formula & symmetry & functional & remark & result \\
\hline
V$_{7}$Nb$_{3}$O$_{20}$ & Cm, No. 8 & r²SCAN & - & volume of the conventional unit cell (Z = 2) 628.2 Å³; volume per atom 10.47 Å³ \\
Al$_{3}$NbTi$_{2}$ & Cmmm, No. 65 & r2SCAN+SOC & - & volume of the conventional unit cell 194.5 Å³; number of formula units Z 2; volume per atom 16.21 Å³ \\
Cs3VCr2F12 & Amm2 & PET-OMat-S (machine-learned potential) & - & volume of the conventional unit cell 670.3 Å³; number of atoms in the cell 36 \\
antiperovskite Sr$_{3}$NBi & - & PET-MAD-S 1.6 (machine-learned potential) & - & volume of the conventional unit cell (Z = 1) 142.3 Å³ \\
Sm6TaO12 & R-3 & SevenNet-l3i5 (machine-learned potential) & - & volume of the conventional unit cell (hexagonal axes, 57 atoms) 848.1 Å³ \\
AlIn$_{2}$NAs$_{2}$ & Imm2, No. 44 & PBE & - & volume of the conventional unit cell 262.4 Å³; number of formula units Z 2 \\
Mn3B4 & Immm & PET-OMATPES (a learned potential that was trained on r2SCAN), at its own relaxed structure and not DFT's & - & volume of the conventional unit cell 114.0 Å³; number of formula units Z 2 \\
Ga$_{4}$CuIr & P4/mmm, No. 123 & r²SCAN & - & volume of the conventional unit cell (Z = 1) 98.80 Å³ \\
Hg$_{3}$MgS$_{2}$Te$_{2}$ & Pm, No. 6 & HISS+SOC & - & volume of the conventional unit cell (8 atoms) 232.2 Å³; volume per atom 29.03 Å³ \\
FeK$_{2}$GeTe$_{4}$ & I$\bar{4}$2m, No. 121 & HSE06 & doubtful: the cell isn't fully relaxed & volume of the conventional unit cell 534.6 Å³; number of formula units Z 2 \\
CdZn2S3 & Imm2 & PET-MAD-S 1.6 (machine-learned potential) & - & volume of the conventional unit cell (Z = 2) 255.9 Å³ \\
GaAlAu$_{4}$Mg$_{2}$Ca$_{2}$ & C222, No. 21 & WC & - & volume of the conventional unit cell (20 atoms) 421.2 Å³ \\